Compound  Space group  Functional  Result
RhMo2Ta3  P4/mmm, No. 123  r²SCAN  unit-cell volume (6 atoms) 98.58 Å³
Fe8MoO3(PO4)(P2O7)3  P1  r2SCAN+U  unit-cell volume (44 atoms) 503.8 Å³; volume per atom 11.45 Å³
Sn2Li6SiF18  P3, No. 143  r2SCAN+D3(BJ)  unit-cell volume 285.3 Å³; number of atoms in the cell 27
In2SrBa2P4  C2/m, No. 12  SOGGA  unit-cell volume (Z = 2) 481.5 Å³